Computed values

At the HSE06, as a correction to r2SCAN+rVV10 level, the (100) surface plane of Mg4CsP3 (space group P4/mmm) (against: water) shows a surface ionization potential from the HSE06 hybrid functional of 5.32 eV and a surface HSE06 electron affinity of 3.30 eV.